Calculated properties

Calculations on SnKGeH (P3m1) with HSE yield a unit cell volume (4 atoms) of 101.5 Å³.
With MACE-MPA-0 (machine-learned potential), we obtain for wurtzite CdSe (P6₃mc) a unit cell volume (Z = 2) of 121.2 Å³ and a volume per atom of 30.30 Å³.